A (100) slab of PdSbSr (I41md) (thickness t = 4.5 Å) was studied in PBEsol (remark: doubtful), where its density of states within about 0.2 eV of the Fermi level equals 0.581 states/eV per atom.